r2SCAN predicts that KIn(SeO3)2 (#62) has a quadrupole coupling size (In) of 29.6 MHz and a highest NQR line (In) of 4.89 MHz.

r2SCAN predicts that Y2CoIn (#123) has an electrons per atom (filled shells, Y 4d) of 2.2, a band centre from the Fermi level (filled shells, Y 4d) of -1.81 eV, an electrons per atom (filled shells, Co 3d) of 7.7, a band centre from the Fermi level (filled shells, Co 3d) of -2.06 eV, an electrons per atom (filled shells, In 5s) of 1.2 and a band centre from the Fermi level (filled shells, In 5s) of -5.74 eV.

r2SCAN gives Mg12InGa3 (#123) an absorption of a small sphere in water (400 to 700 nm) of 7.7 μm²/μm³ and an absorption of a small sphere in water (700 to 1350 nm) of 2.1 μm²/μm³.

r²SCAN+rVV10 gives a bilayer with MoS2 on top of PtSe2 a binding energy of 16.0 meV/Å², a spacing of 3.40 Å and an interface dipole of 0.0261 eV.

r2SCAN gives Nb2MoO8 (#4) an electronic permittivity by r2SCAN of 5.80.

r2SCAN gives Mg3HfPd12 (#123) a nearest neighbours (Mg–Pd) of 2.77 Å, a nearest neighbours (Pd–Pd) of 2.77 Å and a nearest neighbours (Hf–Pd) of 2.79 Å.

r²SCAN+rVV10 gives BiMn4Se8 (R-3m) a mean Bader charge (Bi) of 1.18 e, a mean Bader charge (Mn) of 1.18 e and a mean Bader charge (Se) of -0.74 e.

r2SCAN predicts that Fe2AlSi (P4/mmm) (remark: metallic, and in good metals electrons carry most of the heat) has a bulk over shear modulus of 1.63, a longitudinal sound speed of 8.18 km/s, a transverse sound speed of 4.75 km/s, a mean sound speed of 5.27 km/s, a Debye temperature of 712 K and a minimum lattice thermal conductivity of 2.0 W/(m K).

r²SCAN+rVV10 gives Cd2GeS4 (#121) a distance to the next valence band of 0.47 eV.

r2SCAN gives a random substitutional alloy of Ga0.875V0.125N (#186) a formation energy of -0.66 eV/atom.

r²SCAN with HSE06 band edges predicts that a Be-on-Al substitution (Be_Al) in MgAl2O4 spinel (#227) has a unpaired electrons (charge +3) of 0.00, a unpaired electrons (charge +2) of 1, a unpaired electrons (charge +1) of 0.00, a unpaired electrons (charge 0) of 1 and a unpaired electrons (charge -1) of 0.00.

r2SCAN gives the 121Sb Mössbauer spectrum of Pd4Ag3Sb (I4/mmm) an isomer shift against InSb (Sb) of 1.28 mm/s, a quadrupole coupling (Sb) of -2.13 mm/s, a field gradient Vzz (Sb) of 4.87 ×10²¹ V/m² and a field gradient's asymmetry (Sb) of 0.00.

r²SCAN+SOC predicts that LiAgP2S6 (#15) has a valence spin splitting of 0.00 meV, a valence spin splitting coefficient α of 0.00 eV Å, a conduction spin splitting of 0.00 meV and a conduction spin splitting coefficient α of 0.00 eV Å.

rev-vdW-DF2 gives Fe3InSn2 (#191) (remark: not the ground state) a volume of 17.6 Å³/atom.

r2SCAN gives Sr3Pt8In (R3m) a states at the Fermi level per eV per atom of its element (Sr 4d) of 0.14, a states at the Fermi level per eV per atom of its element (Pt 5d) of 0.37, a states at the Fermi level per eV per atom of its element (In 5s) of 0.022 and a states at the Fermi level per eV per atom of its element (In 5p) of 0.27.

r2SCAN gives Pd2CuPb (Pmmn) a density of states within about 0.4 eV of the Fermi level of 0.378 states/eV per atom.

PBEsol gives the (100) surface of Al5PSb4 (I-4) (14.2 Å film) a surface ionization energy of 4.72 eV.

r2SCAN predicts that 1H-CaAlSi (#187) has a highest mode slope of 7.3 cm-1/GPa, a highest mode Gruneisen parameter of 0.88, a least Gruneisen parameter of modes from 50 cm-1 of 0.88 and a bulk modulus of 55 GPa.

r2SCAN gives Sr2Au3Ga4Si2 (Cmmm) a mean Bader charge (Sr) of 1.41 e, a mean Bader charge (Au) of -1.21 e, a mean Bader charge (Ga) of 0.44 e and a mean Bader charge (Si) of -0.47 e.

r2SCAN gives Sc2Cu6Al (#164) a unscreened plasma energy of free electrons of 4.47 eV, a least unscreened plasma energy over polarisations of 4.26 eV, a lowest plasmon of 13.31 eV, a plasmonic quality −ε1/ε2 at 633 nm of 1.0, a sunlight absorbed by an opaque piece of 31 % and a daylight through a 10 nm film of 38 %.

HISS gives In3Ga2N4As (#160) (uniaxial strain ε = +2.25% along [0001]) a calculated band gap of 0.00 eV.

r²SCAN+rVV10 predicts that amorphous Ge25In13Se62 (remark: a learned potential made the glass) has a density of 4.77 g/cm³.

r2SCAN gives Mo migration by the interstitial mechanism in BeO (P63mc) (wurtzite, charge +2, unpaired electrons: 2) a migration barrier (within the (0 0 1) plane) of 1.62 eV and a upper bound on the migration barrier (in all three dimensions) of 2.00 eV.

r²SCAN+SOC predicts that Sr2IrTaO6 (Fm-3m) has a valence spin splitting of 0.00 meV, a valence spin splitting coefficient α of 0.00 eV Å, a conduction spin splitting of 0.00 meV and a conduction spin splitting coefficient α of 0.00 eV Å.